First-principles data

compound	space group	case	functional	average Mössbauer isomer shift (IS) referenced to ruthenium metal [mm/s]
ScZr2Ru4Al	R-3m	99Ru Mössbauer spectroscopy	DFT (r2SCAN)	-0.21